compound  symmetry  theory  unit-cell volume (16 atoms) [Å³]
PtIr3Al4  Im-3m, No. 229  r2SCAN meta-GGA  218.8